Calculated properties

Pd-Au-Al compound Pd6AuAl (P4/mmm, no. 123) | DFT (r2SCAN) | volume of the conventional unit cell: 120.2 Å³ | number of atoms in the cell: 8
Gd2NiAu (Amm2) | DFT (r2SCAN) | unit cell volume: 180.9 Å³ | number of atoms in the cell: 8 | volume per atom: 22.61 Å³
Ir-Pd-Au-Zn compound IrPd6Au2Zn9 (Cmmm, no. 65) | DFT (r2SCAN) | unit-cell volume: 512.6 Å³ | number of formula units Z: 2 | volume per atom: 14.24 Å³
La4BiTe3 (Pm-3m) | DFT (r2SCAN) | volume of the unit cell: 279.2 Å³ | number of atoms in the cell: 8